Compound  Symmetry  Method  Result
CaCo2P2  I4/mmm  DFT (r2SCAN)  unscreened Drude plasma energy 4.40 eV; minimum Drude plasma frequency over polarization directions 4.14 eV; energy of the lowest-lying plasmon 18.47 eV; total solar absorptance of an opaque surface 49 %; fraction of daylight transmitted by a 10-nm-thick film 31 %; spectral width of the hyperbolic regime 0.00 eV
AgNbTe2  Cm  r2SCAN+rVV10  unscreened Drude plasma energy 1.67 eV; minimum Drude plasma frequency over polarization directions 0.87 eV; energy of the lowest-lying plasmon 16.96 eV; total solar absorptance of an opaque surface 59 %; fraction of daylight transmitted by a 10-nm-thick film 35 %; spectral width of the hyperbolic regime 0.00 eV
Y2PtGa10  I4/mmm  DFT (r2SCAN)  unscreened Drude plasma energy 3.80 eV; minimum Drude plasma frequency over polarization directions 1.87 eV; energy of the lowest-lying plasmon 14.30 eV; plasmonic figure of merit −ε′/ε″ at 633 nm 0.06; total solar absorptance of an opaque surface 36 %; fraction of daylight transmitted by a 10-nm-thick film 13 %
Ta5Al3  Cmmm  DFT (r2SCAN)  unscreened Drude plasma energy 3.80 eV; minimum Drude plasma frequency over polarization directions 3.55 eV; energy of the lowest-lying plasmon 19.43 eV; total solar absorptance of an opaque surface 42 %; fraction of daylight transmitted by a 10-nm-thick film 19 %; spectral width of the hyperbolic regime 0.00 eV
CaMg3Cu8  R3m  DFT (r2SCAN)  unscreened Drude plasma energy 5.26 eV; minimum Drude plasma frequency over polarization directions 4.84 eV; energy of the lowest-lying plasmon 9.93 eV; plasmonic figure of merit −ε′/ε″ at 633 nm 1.5; total solar absorptance of an opaque surface 22 %; fraction of daylight transmitted by a 10-nm-thick film 38 %
ErCoGe2  Cmcm  DFT (r2SCAN)  unscreened Drude plasma energy 4.76 eV; minimum Drude plasma frequency over polarization directions 2.77 eV; energy of the lowest-lying plasmon 16.92 eV; total solar absorptance of an opaque surface 47 %; fraction of daylight transmitted by a 10-nm-thick film 37 %; spectral width of the hyperbolic regime 0.00 eV
LaHfAs2  R-3m  DFT (r2SCAN)  unscreened Drude plasma energy 4.46 eV; minimum Drude plasma frequency over polarization directions 4.35 eV; energy of the lowest-lying plasmon 11.84 eV; total solar absorptance of an opaque surface 57 %; fraction of daylight transmitted by a 10-nm-thick film 38 %; spectral width of the hyperbolic regime 0.00 eV
Fe5IrPt2  I4/mmm  DFT (r2SCAN)  unscreened Drude plasma energy 5.56 eV; minimum Drude plasma frequency over polarization directions 5.31 eV; energy of the lowest-lying plasmon 22.82 eV; plasmonic figure of merit −ε′/ε″ at 633 nm 0.07; total solar absorptance of an opaque surface 38 %; fraction of daylight transmitted by a 10-nm-thick film 21 %
CaAu2GaGe  P4/nmm  DFT (r2SCAN)  unscreened Drude plasma energy 5.72 eV; energy of the lowest-lying plasmon 12.86 eV; plasmonic figure of merit −ε′/ε″ at 633 nm 0.27; total solar absorptance of an opaque surface 35 %; fraction of daylight transmitted by a 10-nm-thick film 33 %; spectral width of the hyperbolic regime 0.00 eV
WMo2  Fmmm  DFT (r2SCAN)  unscreened Drude plasma energy 7.92 eV; minimum Drude plasma frequency over polarization directions 7.59 eV; energy of the lowest-lying plasmon 10.91 eV; total solar absorptance of an opaque surface 35 %; fraction of daylight transmitted by a 10-nm-thick film 15 %; spectral width of the hyperbolic regime 0.00 eV
MgZrPt4Zn2  P4/mmm  DFT (r2SCAN)  unscreened Drude plasma energy 5.54 eV; minimum Drude plasma frequency over polarization directions 2.71 eV; energy of the lowest-lying plasmon 12.87 eV; plasmonic figure of merit −ε′/ε″ at 633 nm 0.10; total solar absorptance of an opaque surface 40 %; fraction of daylight transmitted by a 10-nm-thick film 27 %
LiMgPd4Sn2  R-3m  DFT (r2SCAN)  unscreened Drude plasma energy 7.23 eV; minimum Drude plasma frequency over polarization directions 7.00 eV; energy of the lowest-lying plasmon 12.30 eV; plasmonic figure of merit −ε′/ε″ at 633 nm 2.3; total solar absorptance of an opaque surface 27 %; fraction of daylight transmitted by a 10-nm-thick film 67 %
CaYMg2  Fm-3m  DFT (r2SCAN)  unscreened Drude plasma energy 4.30 eV; energy of the lowest-lying plasmon 10.60 eV; plasmonic figure of merit −ε′/ε″ at 633 nm 0.34; total solar absorptance of an opaque surface 40 %; fraction of daylight transmitted by a 10-nm-thick film 38 %; average interband ε₂ between 800 and 2500 nm 23
La3P2  P-3m1  r2SCAN+rVV10  unscreened Drude plasma energy 1.81 eV; minimum Drude plasma frequency over polarization directions 1.37 eV; energy of the lowest-lying plasmon 11.16 eV; total solar absorptance of an opaque surface 61 %; fraction of daylight transmitted by a 10-nm-thick film 58 %; spectral width of the hyperbolic regime 0.00 eV
RuIr3Ga4  I4/mmm  DFT (r2SCAN)  unscreened Drude plasma energy 5.77 eV; minimum Drude plasma frequency over polarization directions 5.71 eV; energy of the lowest-lying plasmon 19.81 eV; total solar absorptance of an opaque surface 47 %; fraction of daylight transmitted by a 10-nm-thick film 31 %; spectral width of the hyperbolic regime 0.00 eV
Y5AgAl2  I4/mcm  DFT (r2SCAN)  unscreened Drude plasma energy 1.51 eV; minimum Drude plasma frequency over polarization directions 1.41 eV; energy of the lowest-lying plasmon 12.45 eV; plasmonic figure of merit −ε′/ε″ at 633 nm 0.84; total solar absorptance of an opaque surface 40 %; fraction of daylight transmitted by a 10-nm-thick film 45 %
Ti4AlC2P  P-6m2  DFT (r2SCAN)  unscreened Drude plasma energy 3.90 eV; minimum Drude plasma frequency over polarization directions 2.60 eV; energy of the lowest-lying plasmon 17.13 eV; total solar absorptance of an opaque surface 49 %; fraction of daylight transmitted by a 10-nm-thick film 27 %; spectral width of the hyperbolic regime 0.00 eV
La2Rh4Ga3Sn  P-4m2  DFT (r2SCAN)  unscreened Drude plasma energy 3.72 eV; minimum Drude plasma frequency over polarization directions 2.51 eV; energy of the lowest-lying plasmon 13.08 eV; plasmonic figure of merit −ε′/ε″ at 633 nm 0.07; total solar absorptance of an opaque surface 40 %; fraction of daylight transmitted by a 10-nm-thick film 26 %
FrAmS2  R-3m  r2SCAN+rVV10  unscreened Drude plasma energy 1.25 eV; minimum Drude plasma frequency over polarization directions 0.35 eV; energy of the lowest-lying plasmon 18.36 eV; total solar absorptance of an opaque surface 82 %; fraction of daylight transmitted by a 10-nm-thick film 73 %; spectral width of the hyperbolic regime 0.13 eV
La2AuSn8  P4/mmm  DFT (r2SCAN)  unscreened Drude plasma energy 4.94 eV; minimum Drude plasma frequency over polarization directions 4.44 eV; energy of the lowest-lying plasmon 13.24 eV; plasmonic figure of merit −ε′/ε″ at 633 nm 0.96; total solar absorptance of an opaque surface 25 %; fraction of daylight transmitted by a 10-nm-thick film 20 %
Sr2MgAu7  P-4m2  DFT (r2SCAN)  unscreened Drude plasma energy 4.30 eV; minimum Drude plasma frequency over polarization directions 4.14 eV; energy of the lowest-lying plasmon 7.29 eV; plasmonic figure of merit −ε′/ε″ at 633 nm 0.79; total solar absorptance of an opaque surface 36 %; fraction of daylight transmitted by a 10-nm-thick film 45 %
MgGa2  P63/mmc  DFT (r2SCAN)  unscreened Drude plasma energy 5.12 eV; minimum Drude plasma frequency over polarization directions 4.43 eV; energy of the lowest-lying plasmon 13.78 eV; total solar absorptance of an opaque surface 35 %; fraction of daylight transmitted by a 10-nm-thick film 5 %; spectral width of the hyperbolic regime 0.00 eV
Sc3NiIn  P63/mmc  DFT (r2SCAN)  unscreened Drude plasma energy 2.39 eV; minimum Drude plasma frequency over polarization directions 1.99 eV; energy of the lowest-lying plasmon 12.04 eV; total solar absorptance of an opaque surface 45 %; fraction of daylight transmitted by a 10-nm-thick film 25 %; spectral width of the hyperbolic regime 0.00 eV
Ba2NiO4  I4/mmm  r2SCAN+U  unscreened Drude plasma energy 2.27 eV; minimum Drude plasma frequency over polarization directions 1.50 eV; energy of the lowest-lying plasmon 19.67 eV; total solar absorptance of an opaque surface 72 %; fraction of daylight transmitted by a 10-nm-thick film 67 %; spectral width of the hyperbolic regime 0.01 eV
SrPt2InSn  P4/nmm  DFT (r2SCAN)  unscreened Drude plasma energy 4.88 eV; minimum Drude plasma frequency over polarization directions 4.09 eV; energy of the lowest-lying plasmon 11.86 eV; plasmonic figure of merit −ε′/ε″ at 633 nm 0.64; total solar absorptance of an opaque surface 34 %; fraction of daylight transmitted by a 10-nm-thick film 37 %
Ba2Pt4In3  Cmce  DFT (r2SCAN)  unscreened Drude plasma energy 3.28 eV; minimum Drude plasma frequency over polarization directions 3.15 eV; energy of the lowest-lying plasmon 11.86 eV; plasmonic figure of merit −ε′/ε″ at 633 nm 0.21; total solar absorptance of an opaque surface 40 %; fraction of daylight transmitted by a 10-nm-thick film 33 %
Ba2PtAuN  P4/mmm  r2SCAN+rVV10  unscreened Drude plasma energy 4.06 eV; minimum Drude plasma frequency over polarization directions 3.55 eV; energy of the lowest-lying plasmon 10.36 eV; plasmonic figure of merit −ε′/ε″ at 633 nm 0.64; total solar absorptance of an opaque surface 52 %
Au2AlBi  R-3m  DFT (r2SCAN)  unscreened Drude plasma energy 7.47 eV; minimum Drude plasma frequency over polarization directions 7.06 eV; energy of the lowest-lying plasmon 9.74 eV; plasmonic figure of merit −ε′/ε″ at 633 nm 0.68; total solar absorptance of an opaque surface 26 %; fraction of daylight transmitted by a 10-nm-thick film 17 %
Sc4RuZn3  P4/mmm  DFT (r2SCAN)  unscreened Drude plasma energy 4.71 eV; minimum Drude plasma frequency over polarization directions 4.65 eV; energy of the lowest-lying plasmon 13.29 eV; total solar absorptance of an opaque surface 47 %; fraction of daylight transmitted by a 10-nm-thick film 31 %; spectral width of the hyperbolic regime 0.00 eV
Ca4InSi3  Pmm2  DFT (r2SCAN)  unscreened Drude plasma energy 2.45 eV; minimum Drude plasma frequency over polarization directions 0.60 eV; energy of the lowest-lying plasmon 12.82 eV; total solar absorptance of an opaque surface 58 %; fraction of daylight transmitted by a 10-nm-thick film 32 %; spectral width of the hyperbolic regime 0.34 eV
LaYRhIr  F-43m  DFT (r2SCAN)  unscreened Drude plasma energy 3.70 eV; energy of the lowest-lying plasmon 11.40 eV; plasmonic figure of merit −ε′/ε″ at 633 nm 0.10; total solar absorptance of an opaque surface 42 %; fraction of daylight transmitted by a 10-nm-thick film 30 %; average interband ε₂ between 800 and 2500 nm 42
LaAu4Zn2Al  R-3m  DFT (r2SCAN)  unscreened Drude plasma energy 5.57 eV; minimum Drude plasma frequency over polarization directions 3.80 eV; energy of the lowest-lying plasmon 11.84 eV; plasmonic figure of merit −ε′/ε″ at 633 nm 0.49; total solar absorptance of an opaque surface 30 %; fraction of daylight transmitted by a 10-nm-thick film 23 %